## trigonal tungsten molybdenum carbide WMoC in P3m1
PET-OMat-S (machine-learned potential) results
lowest optical phonon at the zone centre (negative if imaginary): 157.4 cm⁻¹